Computed values

According to r2SCAN, cubic cesium hexachlorozirconate (Fm-3m) has a M_tot of 0.00 μB per formula unit.

According to r2SCAN+SOC, Np2SO (P4/mmm) (remark: another spin order may be lower) has a M_tot of 7.12 μB per formula unit.

According to r2SCAN, monoclinic RhAu2CuO4 (C2/m) has a M_tot of 0.00 μB per formula unit.

At the r2SCAN level, Rh5Ga2As (Pbam) shows a M_tot of 0.00 μB per formula unit.

At the PBE level, tetragonal Pb2Y3Ba (P4/nmm) shows a M_tot of 0.00 μB per formula unit.

According to HSE06, monoclinic In2Cu2Te3S (C2) has a M_tot of 0.00 μB per formula unit.

At the r2SCAN+D4 level, orthorhombic aluminium oxyfluoride (Pmn21) shows a M_tot of 0.00 μB per formula unit.

According to r2SCAN, inverse Heusler NiMn2Sb has a M_tot of 0.59 μB per formula unit.

According to r2SCAN, triclinic Zn4Cu7Ge (P-1) has a M_tot of 0.00 μB per formula unit.

According to r2SCAN, cubic Ir4Ca3Ge13 (Pm-3n) has a M_tot of 0.00 μB per formula unit.

According to r2SCAN, orthorhombic Au4TiHf3 (Fmm2) (remark: doubtful: two programs disagree under PBEsol; another spin order may be lower) has a M_tot of 2.41 μB per formula unit.

At the r2SCAN+rVV10 level, Hg3Nb2O2F8 (P1) shows a M_tot of 0.00 μB per formula unit.

According to PBEsol, orthorhombic FeTi5Ge2 (Cmcm) has a M_tot of 0.00 μB per formula unit.

According to vdW-DF3-opt2, PdTe3 (R-3m) has a M_tot of 0.00 μB per formula unit.

According to AM05, tetragonal Pt9MnZr2 (P4/mmm) (remark: another spin order may be lower) has a M_tot of 4.41 μB per formula unit.

According to r2SCAN, cubic IrCr3Cd2Se8 (P4332) has a M_tot of 9.00 μB per formula unit.

According to r2SCAN, tetragonal Ni15ZrSb4 (P4/mmm) (remark: the magnetic order is undecided) has a M_tot of 0.90 μB per formula unit.

At the r2SCAN level, rhombohedral Sn2InON3 (R-3m) shows a M_tot of 0.00 μB per formula unit.

According to HSE06, monoclinic Na4Si5N8 (C2) has a M_tot of 0.00 μB per formula unit.

At the r2SCAN level, tetragonal GaMn2YGe (I4mm) shows a M_tot of 0.00 μB per formula unit.

According to HSE06, triclinic MnW7P16O56 (P-1) (remark: the magnetic order is undecided) has a M_tot of 17.00 μB per formula unit.

According to r2SCAN, cubic Be4Cu3Rh (Im-3m) has a M_tot of 0.00 μB per formula unit.

At the r2SCAN+rVV10 level, tetragonal Sn9Te8 (P4/m) shows a M_tot of 0.00 μB per formula unit.

According to r2SCAN, Th2N2Te (P-3m1) has a M_tot of 0.00 μB per formula unit.